DFT results

r2SCAN meta-GGA gives Li8Pb3 (R-3m) a ħω_p of 4.0 eV, a ⟨v_F²⟩^(1/2) of 0.79 ×10⁶ m/s, a DOS at EF summed over both spin channels of 0.18 per eV per atom, a λ of 0.31, an electron–phonon transport coupling constant λtr of 0.31 and an energy below which phonons contribute 50% of the transport coupling constant λtr of 7.8 meV.
r2SCAN meta-GGA predicts that TiPt5Ga (P4/mmm, #123) has a ħω_p of 4.1 eV, a ⟨v_F²⟩^(1/2) of 0.53 ×10⁶ m/s, a logarithmic moment ωln of the Eliashberg function of 12 meV, a coupling-weighted RMS phonon energy of 15 meV, an EPC constant λ × second moment of the phonon energy ⟨ω²⟩ of 46 meV² and a phonon energy at which the cumulative electron-phonon coupling λ(ω) reaches half its total of 12 meV.
r2SCAN meta-GGA predicts that CrB-type HfAl (Cmcm) has a ħω_p of 4.8 eV, a ⟨v_F²⟩^(1/2) of 0.57 ×10⁶ m/s, a DOS at EF summed over both spin channels of 0.51 per eV per atom, a λ of 0.43, an electron–phonon transport coupling constant λtr of 0.51 and an energy below which phonons contribute 50% of the transport coupling constant λtr of 12 meV.
r2SCAN meta-GGA predicts that TaRu7 (P-6m2, #187) has a ħω_p of 5.9 eV, a ⟨v_F²⟩^(1/2) of 0.42 ×10⁶ m/s, a logarithmic moment ωln of the Eliashberg function of 20 meV, a coupling-weighted RMS phonon energy of 21 meV, an EPC constant λ × second moment of the phonon energy ⟨ω²⟩ of 330 meV² and a phonon energy at which the cumulative electron-phonon coupling λ(ω) reaches half its total of 21 meV.
r2SCAN meta-GGA gives CaNi2P2 (I4/mmm) a ħω_p of 4.7 eV, a ⟨v_F²⟩^(1/2) of 0.54 ×10⁶ m/s, a DOS at EF summed over both spin channels of 0.40 per eV per atom, a λ of 0.28, an electron–phonon transport coupling constant λtr of 0.30 and an energy below which phonons contribute 50% of the transport coupling constant λtr of 18 meV.
r2SCAN meta-GGA predicts that Y2Ni2Ga (Immm, #71) has a ħω_p of 3.9 eV, a ⟨v_F²⟩^(1/2) of 0.44 ×10⁶ m/s, a DOS at EF summed over both spin channels of 0.56 per eV per atom, a λ of 0.39, an electron–phonon transport coupling constant λtr of 0.40 and an energy below which phonons contribute 50% of the transport coupling constant λtr of 15 meV.
r2SCAN meta-GGA predicts that tetragonal pentamolybdenum trisilicide (I4/mcm, #140) has a ħω_p of 3.4 eV, a ⟨v_F²⟩^(1/2) of 0.36 ×10⁶ m/s, a DOS at EF summed over both spin channels of 0.48 per eV per atom, a λ of 0.48, an electron–phonon transport coupling constant λtr of 0.47 and an energy below which phonons contribute 50% of the transport coupling constant λtr of 21 meV.
r2SCAN meta-GGA gives ScNiAl2 (Cmcm) a ħω_p of 4.1 eV, a ⟨v_F²⟩^(1/2) of 0.50 ×10⁶ m/s, a logarithmic moment ωln of the Eliashberg function of 23 meV, a coupling-weighted RMS phonon energy of 27 meV, an EPC constant λ × second moment of the phonon energy ⟨ω²⟩ of 180 meV² and a phonon energy at which the cumulative electron-phonon coupling λ(ω) reaches half its total of 24 meV.
PBEsol + SOC predicts that Hf2Ga (I4/mcm) has an ωp (E ∥ a) of 3.5 eV and a plasma frequency ωp along c of 5.1 eV.
r2SCAN meta-GGA predicts that NiCu3 (C2/m, #12) has a ħω_p of 6.3 eV, a ⟨v_F²⟩^(1/2) of 0.59 ×10⁶ m/s, a DOS at EF summed over both spin channels of 0.48 per eV per atom, a λ of 0.10, an electron–phonon transport coupling constant λtr of 0.10 and an energy below which phonons contribute 50% of the transport coupling constant λtr of 22 meV.
r2SCAN meta-GGA predicts that Ba2PdCuP2 (P-6m2, #187) has an ωp (E ∥ a) of 4.0 eV and a plasma frequency ωp along c of 0.18 eV.
r2SCAN meta-GGA predicts that La3Pd4Ge4 (Immm, #71) has an ωp (E ∥ a) of 4.0 eV, a plasma frequency along the b axis of 3.5 eV and a plasma frequency ωp along c of 2.6 eV.
r2SCAN meta-GGA gives Y3Ir2AuIn3 (P-62m, #189) a ħω_p of 4.0 eV, a ⟨v_F²⟩^(1/2) of 0.42 ×10⁶ m/s, a logarithmic moment ωln of the Eliashberg function of 10 meV, a coupling-weighted RMS phonon energy of 12 meV, an EPC constant λ × second moment of the phonon energy ⟨ω²⟩ of 97 meV² and a phonon energy at which the cumulative electron-phonon coupling λ(ω) reaches half its total of 11 meV.
r2SCAN meta-GGA predicts that Pt6CuGa (Fm-3m) has a ħω_p of 4.8 eV, a ⟨v_F²⟩^(1/2) of 0.34 ×10⁶ m/s, a logarithmic moment ωln of the Eliashberg function of 10 meV, a coupling-weighted RMS phonon energy of 12 meV, an EPC constant λ × second moment of the phonon energy ⟨ω²⟩ of 100 meV² and a phonon energy at which the cumulative electron-phonon coupling λ(ω) reaches half its total of 11 meV.
PBEsol + SOC gives alpha-tungsten carbide a ħω_p of 3.0 eV, a ⟨v_F²⟩^(1/2) of 0.49 ×10⁶ m/s, a logarithmic moment ωln of the Eliashberg function of 42 meV, a coupling-weighted RMS phonon energy of 59 meV, an EPC constant λ × second moment of the phonon energy ⟨ω²⟩ of 530 meV² and a phonon energy at which the cumulative electron-phonon coupling λ(ω) reaches half its total of 67 meV.
r2SCAN meta-GGA predicts that Nb5Si3B (P63/mcm, #193) has a ħω_p of 3.6 eV, a ⟨v_F²⟩^(1/2) of 0.39 ×10⁶ m/s, a DOS at EF summed over both spin channels of 0.47 per eV per atom, a λ of 0.47, an electron–phonon transport coupling constant λtr of 0.48 and an energy below which phonons contribute 50% of the transport coupling constant λtr of 22 meV.